Simulation summary

Within G0W0@PBEsol, Fe5CoB2 in Amm2 (start: PBEsol) is found to have a PBEsol+G0W0 quasiparticle lifetime of electrons 2 eV above the Fermi level of 2.9 fs, an electron IMFP at 2 eV from PBEsol-based G0W0 of 0.9 nm, a G0W0/PBEsol hot-hole lifetime at 2 eV of 4.4 fs, an inelastic mean free path λ_h for holes at 2 eV from one-shot GW with a PBEsol starting point of 0.6 nm, an electron IMFP at 5 eV from PBEsol-based G0W0 of 0.7 nm and a λ_maj/λ_min for 2 eV electrons (G0W0/PBEsol) of 10.6.